Simulation summary

At the r²SCAN level, AlTl2RbF6 (Fm-3m, No. 225) shows a cell volume V of 693.6 Å³, a number of atoms in the cell of 40 and a volume per atom of 17.34 Å³.
At the GGA-PBEsol level, MnFeCo20Cu2 (Amm2) (remark: doubtful) shows a volume of the unit cell (48 atoms) of 502.7 Å³.
At the r²SCAN level, SnNi4Zr (F-43m, No. 216) shows a conventional cell volume (Z = 4) of 324.2 Å³.
At the r²SCAN level, Tc2MoC (R-3m, No. 166) shows a volume of the unit cell (hexagonal axes, Z = 6) of 301.2 Å³.
At the r2SCAN+SOC level, CuPdSc2 (Fm-3m, No. 225) shows a unit cell volume (16 atoms) of 279.4 Å³.
At the r²SCAN level, orthorhombic sodium amide shows a conventional cell volume (64 atoms) of 719.4 Å³.
At the PBE+U level, Ba2ZrTiO6 (P4/mmm) shows a unit cell volume (10 atoms) of 142.5 Å³ and a volume per atom of 14.25 Å³.
According to GGA-PBEsol, VNbC (C2/m, No. 12) has a unit cell volume of 148.2 Å³, a number of formula units Z of 4 and a volume per atom of 12.35 Å³.
According to GGA-PBEsol, Co2Pt5IrSi8 (Cm) has a unit-cell volume (Z = 2) of 443.9 Å³ and a volume per atom of 13.87 Å³.
According to r²SCAN, RuCa2LiO6 (P21/c, No. 14) has a cell volume (20 atoms) of 224.0 Å³.
According to GGA-PBEsol, Sn2AlAu9 (P4/mmm, No. 123) has a volume of the unit cell of 214.0 Å³ and a number of atoms in the cell of 12.
At the SCAN level, Mg4Na2Cs2Sb3As (I4mm, No. 107) shows a unit cell volume of 793.9 Å³, a number of formula units Z of 2 and a volume per atom of 33.08 Å³.
According to r2SCAN+U+rVV10, Co16MoO37Te7 (P1, No. 1) has a unit cell volume (Z = 1) of 744.2 Å³.
According to r²SCAN, In4PtSr (Cmcm, No. 63) has a unit cell volume of 590.9 Å³ and a number of atoms in the cell of 24.
At the HSE12s level, CoOs4Hf5 (P4/mmm, No. 123) shows a unit cell volume (10 atoms) of 168.0 Å³ and a volume per atom of 16.80 Å³.
According to SevenNet-l3i5 (machine-learned potential), ZrSnO3 (R3m, No. 160) has a unit cell volume (hexagonal axes, 15 atoms) of 230.0 Å³ and a volume per atom of 15.34 Å³.
At the GGA-PBE level, GaNi2CeP (Fmm2, No. 42) shows a cell volume V (20 atoms) of 321.3 Å³.
At the r²SCAN level, NiScP (P-6m2, No. 187) shows a unit-cell volume of 44.40 Å³ and a number of atoms in the cell of 3.
According to MACE-MPA-0 (machine-learned potential), Pb2SSe (P21/m) has a volume of the conventional unit cell of 459.9 Å³, a number of formula units Z of 4 and a volume per atom of 28.75 Å³.
At the GGA-PBEsol level, 3C-silicon carbide (F-43m, No. 216) shows a cell volume (Z = 4) of 82.66 Å³.
According to r2SCAN+SOC, Ag2Rh4Sc2B (I4/mmm, No. 139) has a cell volume of 267.2 Å³ and a number of atoms in the cell of 18.
At the SevenNet-l3i5 (machine-learned potential) level, Heusler FeRu2Si shows a unit-cell volume of 206.9 Å³, a number of formula units Z of 4 and a volume per atom of 12.93 Å³.
At the MACE-MPA-0 (machine-learned potential) level, Ga2Ni3W (P4/mmm, No. 123) shows a unit cell volume of 75.71 Å³ and a number of atoms in the cell of 6.
At the r2SCAN+D4 level, Ga2Li2Te3 (C2/m, No. 12) shows a volume of the conventional unit cell (Z = 4) of 740.6 Å³ and a volume per atom of 26.45 Å³.
According to r²SCAN, Mo3HfS4Te2Se2 (Cm, No. 8) has a unit cell volume of 536.6 Å³ and a number of formula units Z of 2.
At the r²SCAN level, SrMnF6 (R-3m) shows a volume of the unit cell (hexagonal axes, 24 atoms) of 296.6 Å³.
At the GGA-PBEsol level, Al3Ga2Sc (P4/mmm, No. 123) shows a cell volume (12 atoms) of 199.1 Å³ and a volume per atom of 16.59 Å³.
At the GGA-PBEsol level, CaSrTe2 (R3m, No. 160) shows a cell volume V (hexagonal axes, 12 atoms) of 407.3 Å³ and a volume per atom of 33.94 Å³.
At the PBE+rVV10L level, chalcopyrite zinc germanium arsenide shows a volume of the conventional unit cell of 370.9 Å³ and a number of atoms in the cell of 16.
At the r²SCAN level, Rb2LiIrCl6 (I4/m) (remark: doubtful) shows a unit cell volume of 487.0 Å³ and a number of atoms in the cell of 20.
At the MACE-MPA-0 (machine-learned potential) level, CdPbSeS (I-4m2, No. 119) shows a cell volume (Z = 4) of 410.1 Å³ and a volume per atom of 25.63 Å³.
According to BEEF-vdW, LaSrNO (R3m, No. 160) has a conventional cell volume (hexagonal axes) of 222.8 Å³ and a number of atoms in the cell of 12.